monoclinic Se3 W1 (space group C2/m) | PET-MAD-S 1.6 (machine-learned potential) (remark: doubtful) | cell volume (Z = 8) 737.6 Å³
InGaN2 (space group P3m1) | DFT (PBEsol) | unit cell volume 53.40 Å³ | number of atoms in the cell 4
trigonal Ba2 Bi2 Sr1 (space group P-3m1) | r2SCAN+rVV10 | conventional cell volume 220.9 Å³ | number of formula units Z 1
triclinic As1 Bi7 O24 Si5 Sn1 (space group P1) | hybrid DFT (HSE06) | cell volume (Z = 1) 566.6 Å³ | volume per atom 14.91 Å³
tetragonal C1 Pd1 Ru1 Sc2 (space group P4/mmm) | DFT (r2SCAN) | cell volume V (5 atoms) 78.40 Å³
tetragonal Cl6 Cs2 Ge1 Sn1 (space group P4/mmm) | DFT (PBEsol) | volume of the unit cell 309.9 Å³ | number of atoms in the cell 10
trigonal Ge1 Mg4 O8 Sn1 (space group P3m1) | DFT (PBE) | volume of the unit cell 167.0 Å³ | number of formula units Z 1
trigonal Gd1 La2 Pb9 (space group P-3m1) | DFT (PBEsol) | volume of the unit cell (Z = 1) 344.3 Å³ | volume per atom 28.69 Å³
orthorhombic Ca1 Cd1 Pd6 (space group Pmma) | DFT (r2SCAN) | cell volume V 263.5 Å³ | number of atoms in the cell 16 | volume per atom 16.47 Å³
tetragonal Gd2 Mo1 O5 (space group P4/m) | DFT (r2SCAN) | conventional cell volume 873.6 Å³ | number of formula units Z 8 | volume per atom 13.65 Å³
monoclinic Cu3 Ga1 Mn3 O8 (space group C2/m) | PBE+U | cell volume V 408.6 Å³ | number of atoms in the cell 30
orthorhombic Ba1 F4 Zn1 (space group Cmc2_1) | hybrid DFT (HSE06) | conventional cell volume 365.5 Å³ | number of formula units Z 4 | volume per atom 15.23 Å³
tetragonal Au1 Ge1 Hf1 Si1 (space group P4/nmm) | OFR2 | volume of the unit cell 136.4 Å³ | number of formula units Z 2
orthorhombic Ba2 O3 Zn1 (space group Immm) | r2SCAN+D3(BJ) | volume of the conventional unit cell 201.3 Å³ | number of formula units Z 2
tetragonal F6 Li2 Ti1 (space group P4_2/mnm) | PET-OMat-S (machine-learned potential) | volume of the unit cell 200.2 Å³ | number of formula units Z 2
orthorhombic Al1 Ga1 In2 Sb4 (space group Pmm2) | PBE+D3(BJ) | conventional cell volume 258.2 Å³ | number of formula units Z 1
bcc V | DFT (PBEsol) | unit-cell volume 25.86 Å³ | number of atoms in the cell 2 | volume per atom 12.93 Å³
hexagonal Al1 Ga2 Zr6 (space group P-62m) | SCAN | volume of the conventional unit cell (Z = 1) 186.6 Å³
cubic As1 Hf1 (space group Fm-3m) | DFT (PBE) | cell volume (Z = 4) 159.4 Å³
hexagonal Au6 La1 Sr2 (space group P6/mmm) | DFT (r2SCAN) | cell volume (Z = 1) 224.7 Å³
orthorhombic Ga2 In1 La2 N7 Sc2 (space group Imm2) | DFT (r2SCAN) | volume of the unit cell 367.6 Å³ | number of formula units Z 2
monoclinic Al2 As5 Ga2 In1 (space group Cm) | PET-OMAD-S (machine-learned potential) | cell volume 476.1 Å³ | number of formula units Z 2
4H-SiC (space group P63mc) | GFN1-xTB (tight binding) | unit cell volume (Z = 4) 90.36 Å³ | volume per atom 11.30 Å³
triclinic (N2H6)(C2O2N8) (space group P-1) | r2SCAN+rVV10 | volume of the conventional unit cell (20 atoms) 170.2 Å³ | volume per atom 8.510 Å³
tetragonal Ag2 Sr1 Zr1 (space group P4/mmm) | PET-OMat-S (machine-learned potential) | volume of the conventional unit cell 98.90 Å³ | number of atoms in the cell 4
tetragonal Hf1 Sn1 Ta1 (space group I4/mmm) | DFT (r2SCAN) | cell volume V (12 atoms) 249.5 Å³
orthorhombic Al4 Si3 Ti1 Zr2 (space group Cmmm) | DFT (PBE) | unit cell volume (Z = 2) 334.4 Å³
monoclinic Ga1 Pd2 S3 (space group Cm) | DFT (PBEsol) | volume of the unit cell (Z = 4) 449.7 Å³
orthorhombic Na1 Sc1 Te2 (space group Pnma) | DFT (r2SCAN) | unit-cell volume 455.5 Å³ | number of atoms in the cell 16
monoclinic Ge1 O6 Si2 (space group C2) | DFT (PBEsol) | volume of the unit cell (18 atoms) 234.8 Å³
La2YCu3O6 (space group C2/m) | DFT (PBEsol) | unit-cell volume (24 atoms) 402.8 Å³
AlB2-type ScZn2 | OFR2 | cell volume V (Z = 1) 50.07 Å³